Computed values

At the DFT (r2SCAN) level, TaPaSrO6 [No. 188] shows a unit cell volume of 288.2 Å³ and a number of formula units Z of 2.

At the DFT (PBE) level, Zr2S3 [P6322] shows a unit cell volume of 423.0 Å³ and a number of atoms in the cell of 20.

According to DFT (PBE), PdCoOS [R3m] has a unit cell volume (hexagonal axes, Z = 3) of 158.4 Å³.

According to DFT (PBEsol), NaInS2 [R-3m] has a unit cell volume (hexagonal axes, 12 atoms) of 248.7 Å³.